Calculated properties

We ran HSEsol+SOC on YRhPtPd (Pmmm) (on the lattice of ScRhPtPd) and found that its density of states within about 0.2 eV of the Fermi level is 0.722 states/eV per atom and its mean Fermi velocity is 4.602 10⁵ m/s.

When Sr2Ni2Ru2Si3Ge (C2) (-1.5% biaxial strain in the (001) plane) is calculated with r2SCAN+rVV10, the density of states within about 0.2 eV of the Fermi level is 0.349 states/eV per atom, the energy relative to the unstrained cell is 5.188 meV/atom and the mean in-plane stress, positive in tension is -3.304 GPa.

We ran r²SCAN on V2Ir3Ga (P4/mmm) and found that its density of states within about 0.2 eV of the Fermi level is 0.766 states/eV per atom, its Drude plasma energy (mean over directions) is 5.830 eV, its Drude plasma energy (in the basal plane) is 6.175 eV, its Drude plasma energy (along c) is 5.070 eV, its resistivity times mean free path, ρλ (mean over directions) is 7.877 10⁻¹⁶ Ω m² and its resistivity times mean free path, ρλ (in the basal plane) is 6.775 10⁻¹⁶ Ω m².

We ran r²SCAN on LuB2C2 (P4/mbm) (on the lattice of YB2C2) and found that its density of states within about 0.2 eV of the Fermi level is 0.173 states/eV per atom.